Computed values

Compound, Space group, Theory, Remark, Total spin moment [μB/formula unit]
cubic Li₂FeGe, "F4̄3m, no. 216", r2SCAN, -, 0.00
tetragonal Mg₅SeS₄, "I4/mmm, no. 139", HSE06+D3, -, 0.00
hexagonal BaZrGe₃O₉, "P6̄c2, no. 188", r2SCAN, -, 0.00
orthorhombic BaCaCuGa, "Amm2, no. 38", r2SCAN, -, 0.00
tetragonal Sr₂FeO₃Cl, "P4/nmm, no. 129", PBE, -, 0.00
triclinic NaMo₆Br₁₃, "P1̄, no. 2", r2SCAN+U+rVV10, -, 0.00
cubic Dy₂CuAu, "Fm3̄m, no. 225", PBEsol+D3(BJ)+U, another spin order may be lower, 9.81
monoclinic Rb₂Mg₃H₈, "C2/m, no. 12", r2SCAN, -, 0.00
monoclinic Ta₂MoO₆, "C2/m, no. 12", LDA, other calculations of this phase find no net moment, 2.54
hexagonal Co₄Fe₃Pd, "P6̄m2, no. 187", PBEsol+SOC, another spin order may be lower, 14.29
cubic Gd₃Bi₅O₁₂, "I4̄3m, no. 217", r2SCAN, the magnetic order is undecided, 7.0
NaAu4InGa3, C2, r2SCAN, -, 0.00
hexagonal HfTaAlC, "P6₃mc, no. 186", r2SCAN, -, 0.00
Ta7Mn6, R-3m, r2SCAN, -, 0.00
orthorhombic RbAuTe, "Pmma, no. 51", r2SCAN+rVV10, -, 0.00
Mn5Ru6Ga, Cmmm, r2SCAN, -, 14.9
tetragonal Ta₅Fe, "P4/mmm, no. 123", r2SCAN, other calculations of this phase find no net moment, 0.55
orthorhombic LaGdO₃ (lanthanum gadolinium oxide), "Pnma, no. 62", r2SCAN, the magnetic order is undecided, 0.00
orthorhombic ThTc₄Ge₂, "Pnnm, no. 58", r2SCAN, -, 0.00
cubic DyNiSb, "F4̄3m, no. 216", r2SCAN, 4f moments left out, 0.00
monoclinic Cu₂FeO₄, "Pm, no. 6", r2SCAN+U, -, 0.00
orthorhombic TlPb₂BiO₄, "Pmn2₁, no. 31", r2SCAN+rVV10, -, 0.00
tetragonal YbRh₂Si₂ (ytterbium rhodium silicide), "I4/mmm, no. 139", PBE, -, 0.00
orthorhombic CsFeTi₂O₆, "Immm, no. 71", r2SCAN+U, -, 0.00